First-principles data

| formula | space group | functional | remark | result |
|---|---|---|---|---|
| monoclinic TmAgTe2 | No. 10 | r²SCAN+rVV10 | 4f moments left out | magnetic moment 0.00 μB/formula unit |
| trigonal ScAu2CrO4 | No. 164 | WC | another spin order may be lower | magnetic moment 3.00 μB/formula unit |
| rhombohedral TlUF6 | No. 148 | HSEsol | another spin order may be lower | net moment 1.00 μB/formula unit |
| trigonal AlAsCl6 | No. 147 | r²SCAN+rVV10 | - | magnetic moment 0.00 μB/formula unit |
| orthorhombic HfCr2N | No. 38 | DFT (PBEsol) | - | net moment per formula unit 0.49 μB |
| monoclinic SrCuCdF7 | No. 14 | r²SCAN+U | - | net magnetisation per formula unit 0.00 μ_B |
| orthorhombic K4EuP2S8 | No. 72 | r²SCAN+rVV10 | - | total spin moment 7.00 μB/formula unit |
| monoclinic Na3LiNpO5 | No. 8 | hybrid DFT (HSE06) | another spin order may be lower | magnetic moment 1.0 μB per formula unit |
| orthorhombic InB3O6 | No. 72 | hybrid DFT (HSE06) | - | magnetic moment per formula unit 0.00 μB |
| tetragonal Ag2CdSnTe4 | No. 121 | hybrid DFT (HSE06) | - | net magnetisation per formula unit 0.00 μ_B |
| triclinic Ca4ReN4 | No. 2 | DFT (PBEsol) | - | net magnetisation per formula unit 0.00 μ_B |
| BaSrPt | R3m | DFT (r2SCAN) | - | total spin moment 0.00 μB per formula unit |
| Ba2MgMoN4 | P3121 | DFT (r2SCAN) | - | total spin moment 0.00 μB per formula unit |
| hexagonal SrIr3B2 | No. 191 | DFT (r2SCAN) | - | magnetic moment 0.00 μB per formula unit |
| La4MnPdN4 | Cmmm | DFT (LDA) | another spin order may be lower | total magnetic moment per formula unit 3.44 μB |
| cubic SrRu2HfO6 | No. 225 | TPSS | another spin order may be lower | total magnetic moment 1.89 μB per formula unit |
| monoclinic Ca5AgCl12 | No. 12 | r²SCAN+rVV10 | - | net magnetic moment 1.00 μB per formula unit |
| cubic NiIr7 | No. 225 | DFT (r2SCAN) | - | M_tot 2.58 μB per formula unit |
| orthorhombic calcium indium oxide | No. 62 | hybrid DFT (HSE06) | - | total spin moment 0.00 μB/formula unit |
| TiMn2 Laves phase | - | revPBE+D3 | - | total spin moment 0.00 μB/formula unit |
| tetragonal Mn2Ga5 | No. 127 | revTPSS | - | total spin moment per formula unit 4.40 μB |
| tetragonal K2Cu9S6 | No. 89 | DFT (r2SCAN) | - | M_tot 0.00 μB per formula unit |
| tetragonal Al2TiS4 | No. 122 | r²SCAN+rVV10 | - | magnetic moment 0.00 μB per formula unit |
| tetragonal BaAgZnO3 | No. 129 | DFT (r2SCAN) | the magnetic order is undecided | total magnetic moment 1.07 μB per formula unit |
| tetragonal YNb2Si2 | No. 127 | DFT (r2SCAN) | - | net magnetic moment 0.00 μB/formula unit |
| tetragonal Tl2CoMnCl6 | No. 123 | r²SCAN+U+rVV10 | - | magnetic moment 0.00 μB per formula unit |
| double perovskite Ca2ScNbO6 | - | DFT (r2SCAN) | - | magnetic moment per formula unit 0.00 μB |
| scheelite-type CaMoO4 | I41/a | r²SCAN+rVV10 | - | total magnetic moment 0.00 μB per formula unit |
| orthorhombic Co3MnO8 | No. 65 | DFT (r2SCAN) | - | net moment per formula unit 0.00 μB |
| monoclinic Nb3Si2S6F6 | No. 8 | vdW-DF3-opt2 | - | net magnetic moment 0.00 μB per formula unit |
| orthorhombic InGaSnO5 | No. 62 | DFT (r2SCAN) | - | magnetic moment 0.00 μB/formula unit |
| monoclinic FeNi2Co2Pt4 | No. 8 | BEEF-vdW | another spin order may be lower | M_tot 9.29 μB per formula unit |